Computed values

tetragonal TiPd9Sb2 (titanium palladium antimonide) in P4/mmm
functional: DFT (r2SCAN)
reflectance (450 nm): 59 %
reflectance (550 nm): 62 %
reflectance (633 nm): 62 %
reflectance (650 nm): 61 %

tetragonal LaRhIrGe2 (lanthanum rhodium iridium germanide) in I-4m2
functional: DFT (r2SCAN)
reflectance (450 nm): 46 %
reflectance (550 nm): 44 %
reflectance (633 nm): 47 %
reflectance (650 nm): 47 %

Y2Ni2Ag3 in Cmmm
functional: DFT (r2SCAN)
reflectance (450 nm): 57 %
reflectance (550 nm): 52 %
reflectance (633 nm): 57 %
reflectance (650 nm): 58 %

tetragonal intermetallic Pd3Au12Zn in P4/mmm
functional: DFT (r2SCAN)
reflectance (450 nm): 54 %
reflectance (550 nm): 55 %
reflectance (633 nm): 63 %
reflectance (650 nm): 66 %

monoclinic Sc2GaGe (scandium gallium germanide) in P2_1/m
functional: DFT (r2SCAN)
reflectance (450 nm): 44 %
reflectance (550 nm): 46 %
reflectance (633 nm): 40 %
reflectance (650 nm): 39 %

tetragonal intermetallic Ta5Nb4Rh in P4/mmm
functional: DFT (r2SCAN)
reflectance (450 nm): 49 %
reflectance (550 nm): 56 %
reflectance (633 nm): 65 %
reflectance (650 nm): 67 %

monoclinic Zr5NbN6 (zirconium niobium nitride) in C2/m
functional: DFT (r2SCAN)
reflectance (450 nm): 76 %
reflectance (550 nm): 86 %
reflectance (633 nm): 89 %
reflectance (650 nm): 89 %

La2Ni7 in P63/mmc
functional: DFT (r2SCAN)
reflectance (450 nm): 54 %
reflectance (550 nm): 59 %
reflectance (633 nm): 61 %
reflectance (650 nm): 61 %

cubic CaPd12B4 (calcium palladium boride) in Im-3
functional: DFT (r2SCAN)
reflectance (450 nm): 40 %
reflectance (550 nm): 55 %
reflectance (633 nm): 60 %
reflectance (650 nm): 59 %

rhombohedral NaSn2Sb2 (sodium tin antimonide) in R-3m
functional: r2SCAN+rVV10
reflectance (450 nm): 55 %
reflectance (550 nm): 44 %
reflectance (633 nm): 47 %
reflectance (650 nm): 46 %

monoclinic BaCu3Sb2 (barium copper antimonide) in C2/m
functional: DFT (r2SCAN)
reflectance (450 nm): 44 %
reflectance (550 nm): 41 %
reflectance (633 nm): 43 %
reflectance (650 nm): 43 %

orthorhombic intermetallic CaMgRh in Pnma
functional: DFT (r2SCAN)
reflectance (450 nm): 56 %
reflectance (550 nm): 58 %
reflectance (633 nm): 60 %
reflectance (650 nm): 60 %

orthorhombic intermetallic HfNiCu in Cmcm
functional: DFT (r2SCAN)
reflectance (450 nm): 54 %
reflectance (550 nm): 52 %
reflectance (633 nm): 51 %
reflectance (650 nm): 52 %

Pd2Pt4Ag in C2/m
functional: DFT (r2SCAN)
reflectance (450 nm): 68 %
reflectance (550 nm): 73 %
reflectance (633 nm): 76 %
reflectance (650 nm): 76 %

orthorhombic Nb10Si3B3 in Fmm2
functional: DFT (r2SCAN)
reflectance (450 nm): 48 %
reflectance (550 nm): 51 %
reflectance (633 nm): 52 %
reflectance (650 nm): 53 %

tetragonal intermetallic MoNi9Ga2 in P4/mmm
functional: DFT (r2SCAN)
reflectance (450 nm): 63 %
reflectance (550 nm): 65 %
reflectance (633 nm): 66 %
reflectance (650 nm): 67 %

cubic intermetallic Fe3Ga in Pm-3n
functional: DFT (r2SCAN)
reflectance (450 nm): 52 %
reflectance (550 nm): 60 %
reflectance (633 nm): 63 %
reflectance (650 nm): 63 %

rhombohedral La2AuAl6Si4 (lanthanum gold aluminum silicide) in R-3m
functional: DFT (r2SCAN)
reflectance (450 nm): 48 %
reflectance (550 nm): 47 %
reflectance (633 nm): 46 %
reflectance (650 nm): 47 %

Rb2BaBi2O7 in I4/mmm
functional: DFT (r2SCAN)
reflectance (450 nm): 15 %
reflectance (550 nm): 14 %
reflectance (633 nm): 14 %
reflectance (650 nm): 13 %

orthorhombic intermetallic CaPtCd2 in Pnma
functional: DFT (r2SCAN)
reflectance (450 nm): 47 %
reflectance (550 nm): 57 %
reflectance (633 nm): 64 %
reflectance (650 nm): 64 %

tetragonal Ti2WFe5B2 (titanium tungsten iron boride) in P4/mbm
functional: DFT (r2SCAN)
reflectance (450 nm): 60 %
reflectance (550 nm): 62 %
reflectance (633 nm): 60 %
reflectance (650 nm): 60 %

Li4CdAl3 in P-4m2
functional: DFT (r2SCAN)
reflectance (450 nm): 61 %
reflectance (550 nm): 53 %
reflectance (633 nm): 50 %
reflectance (650 nm): 48 %

orthorhombic intermetallic Y6PtAu5 in Immm
functional: DFT (r2SCAN)
reflectance (450 nm): 30 %
reflectance (550 nm): 36 %
reflectance (633 nm): 49 %
reflectance (650 nm): 55 %

orthorhombic intermetallic Ca2Ag in Pnma
functional: DFT (r2SCAN)
reflectance (450 nm): 66 %
reflectance (550 nm): 72 %
reflectance (633 nm): 76 %
reflectance (650 nm): 76 %